## YPd (#63)
HSE06 results
cell volume (8 atoms): 179.2 Å³
volume per atom: 22.40 Å³

## TiRuO4 (#14)
r²SCAN+U results
volume of the conventional unit cell: 126.6 Å³
number of atoms in the cell: 12
volume per atom: 10.55 Å³

## ThIn3 (Pm-3m)
r2SCAN results
unit cell volume: 105.4 Å³
number of atoms in the cell: 4

## BaIr2BAs (I4mm)
r²SCAN+D3(BJ) results
unit cell volume: 190.6 Å³
number of formula units Z: 2
volume per atom: 19.06 Å³

## LaY5As5P (#8)
PET-MAD-S 1.6 (machine-learned potential) results
unit cell volume (Z = 2): 603.2 Å³

## Re5RuN2 (#10)
r2SCAN results
conventional cell volume (16 atoms): 193.8 Å³

## antiperovskite Sc3AlC (Pm-3m)
r2SCAN results
unit-cell volume: 91.25 Å³
number of formula units Z: 1
volume per atom: 18.25 Å³

## TiO2 (#62)
PBEsol results
unit cell volume: 198.5 Å³
number of atoms in the cell: 12

## Ba2FeInO6 (#225)
r²SCAN+U results
unit cell volume: 534.0 Å³
number of atoms in the cell: 40
volume per atom: 13.35 Å³

## Be16InGe15As32 (P-4)
r²SCANh results
conventional cell volume: 1265 Å³
number of atoms in the cell: 64
volume per atom: 19.77 Å³

## cubic K3Bi
PBEsol results
volume of the conventional unit cell (Z = 4): 624.6 Å³

## Ca11Bi10 (#139)
r²SCAN+rVV10 results
unit cell volume: 2639 Å³
number of atoms in the cell: 84